{"compound": "AcO6ScTe", "space_group": "P312", "method": "r²SCAN+rVV10", "unit-cell volume [Å³]": 131.5, "number of formula units Z": 1}
{"compound": "Co3Re7", "space_group": "P2_1", "method": "DFT-r2SCAN", "unit-cell volume (20 atoms) [Å³]": 268.2}
{"compound": "TiNb5C5", "space_group": "Cm", "method": "DFT-PBEsol", "unit-cell volume [Å³]": 260.5, "number of formula units Z": 2}
{"compound": "STeZr2", "space_group": "Pmc2_1", "method": "DFT-PBEsol", "unit-cell volume (8 atoms) [Å³]": 172.8}
{"compound": "Ba3Sn2", "space_group": "P4_32_12", "method": "DFT-r2SCAN", "unit-cell volume (20 atoms) [Å³]": 805.0}
{"compound": "CdS5Sr4", "space_group": "I4/mmm", "method": "WC", "unit-cell volume (20 atoms) [Å³]": 510.2}
{"compound": "ClIn", "space_group": "Fm-3m", "method": "DFT-r2SCAN", "unit-cell volume [Å³]": 260.4, "number of atoms in the cell": 8}
{"compound": "SSn2Te", "space_group": "R-3m", "method": "DFT (LDA)", "unit-cell volume (hexagonal axes) [Å³]": 318.7, "number of formula units Z": 3}
{"compound": "Cl2Se2Th", "space_group": "C2/m", "method": "HSE06+D3(BJ)", "unit-cell volume (20 atoms) [Å³]": 560.7, "volume per atom [Å³]": 28.03}
{"compound": "AuBaSn", "space_group": "P6_3/mmc", "method": "r²SCAN+SOC", "unit-cell volume (Z = 2) [Å³]": 191.7}
{"compound": "Se4SiZn2", "space_group": "Fd-3m", "method": "WC", "unit-cell volume (Z = 8) [Å³]": 1165}
{"compound": "S7Se3Ti5", "space_group": "P3m1", "method": "PBE+D3(BJ)", "unit-cell volume [Å³]": 280.4, "number of formula units Z": 1}
{"compound": "Heusler AgAuZn2", "method": "PET-MAD-S 1.6 (machine-learned potential)", "unit-cell volume (16 atoms) [Å³]": 248.9, "volume per atom [Å³]": 15.56}
{"compound": "NiAs-type AlP", "space_group": "P6_3/mmc", "method": "DFT-r2SCAN", "unit-cell volume (4 atoms) [Å³]": 63.96}
{"compound": "rocksalt InP", "method": "GFN1-xTB (tight binding)", "unit-cell volume [Å³]": 160.6, "number of formula units Z": 4, "volume per atom [Å³]": 20.07}
{"compound": "TeZn", "method": "DFT-r2SCAN", "unit-cell volume (Z = 4) [Å³]": 226.5}